Calculated properties

Q: What does RPBE give for the (0001) Ba2RhAg surface (P6_3/mmc, #194)?
A: The RPBE ΔE_ads(*N) is 0.49 eV.

Q: What does r²SCAN+rVV10 give for 2H-lead iodide?
A: The Pb root mean square displacement (1D RMSD) at 298 K is 0.178 Å and the I root mean square displacement (1D RMSD) at 298 K is 0.177 Å.

Q: What does r²SCAN+rVV10 give for CdPoI (C2/m)?
A: The enthalpy of formation is -0.43 eV atom⁻¹.

Task: estimate the r²SCAN+U shifted to the HSE06 gap result for Cu2Mn2O7 (Fdd2).
Answer: RI (long-wavelength limit) 2.61, high-frequency dielectric constant 6.81, n(589 nm) 2.97, optical anisotropy Δn in the long-wavelength limit 0.134, 589 nm birefringence 0.200 and photon energy hν at the 1 per micron onset of direct absorption 2.48 eV

Q: What does r2SCAN give for Y6RhO12 (R-3)?
A: The elastic stiffness constant C11 is 240 GPa, the elastic stiffness constant C12 is 126 GPa, the elastic stiffness constant C13 is 98.7 GPa, the elastic stiffness constant C33 is 254 GPa, the elastic stiffness constant C44 is 74.7 GPa and the elastic stiffness constant C14 is -5.9 GPa.

Q: What does HSE06 give for neutral hydrogen at an interstitial site in ordered Hf0.5Ti0.5Si2 (Pmma, #51) (supercell of 48 atoms)?
A: The N(E) within ~0.4 eV of EF is 0.237 states/eV per atom.

Task: estimate the r²SCAN+rVV10 result for arsenic triselenide (Pnma, #62).
Answer: enthalpy of formation -0.10 eV atom⁻¹
Experimentally, As2Se3 (phase not stated) has a formation enthalpy of -102.51 kJ/mol (single crystal, 298.15 K).

Task: estimate the r²SCAN+rVV10 shifted to the HSE06 gap result for C6H5NO2S3 (P2_1/c, #14).
Answer: RI (long-wavelength limit) 1.90, high-frequency dielectric constant 3.60, n(589 nm) 1.95, optical anisotropy Δn in the long-wavelength limit 0.315, 589 nm birefringence 0.348 and V-number 20

Task: estimate the r²SCANh result for filled skutterudite EuOs4Sb12.
Answer: Debye temperature TD 297 K
Experiment gives it a Debye temperature of 304 K (filled skutterudite, single crystal, calorimetric, with separate Einstein mode).

Task: estimate the r²SCAN+rVV10 result for C16H13NO3 (P2_1, #4).
Answer: NN H–N separation 1.02 Å, NN C–H separation 1.08 Å, NN C–O separation 1.21 Å, dNN(C–C) 1.37 Å and NN C–N separation 1.37 Å

Q: What does r²SCAN+rVV10 give for Rb3AuS2 (R-3c, #167)?
A: The E above hull is 0.0 meV/atom, the cohesive energy (E_coh) is 3.17 eV atom⁻¹, the density is 4.13 g/cm^3 and the E_form (SOC) is -1.091 eV atom⁻¹.

Q: What does r2SCAN give for SrVOF5 (Pbcm, #57) (remark: elastically unstable)?
A: The density is 3.85 g/cm^3.

Q: What does r2SCAN give for BaMgPdAg (R3m, #160)?
A: The ε″ (interband, 0.5 eV) is 58, the ε″ (interband, 0.75 eV) is 49, the ε″ (interband, 1 eV) is 30, the ε″ (interband, 1.25 eV) is 17, the ε″ (interband, 1.5 eV) is 12 and the ε″ (interband, 2 eV) is 6.4.

Task: estimate the r²SCAN+rVV10 result for Tl2SrThCl8 (Pmmm, #47).
Answer: Vzz at the Th nucleus -16.9 ×10²¹ V/m², EFG asymmetry parameter η at the Th site 0.65, absolute value of eQV_zz/h at the thorium nucleus 1268 MHz and highest Th NQR frequency 356 MHz

Task: estimate the r2SCAN result for Al(TeO3)F (P2_1/c, #14) (300 K).
Answer: third-order anharmonic force in classically sampled thermal configurations as a percent of the harmonic force 13, percentage share of four-phonon interactions in the scattering of heat-conducting phonons 3 and Wigner coherence term as a percentage of total κL 5

Task: estimate the r2SCAN result for LaCo2Zn (Pmma).
Answer: mean atoms-in-molecules (AIM) basin volume for La 22.9 Å³, mean atoms-in-molecules (AIM) basin volume for Co 14.1 Å³ and mean atoms-in-molecules (AIM) basin volume for Zn 20.9 Å³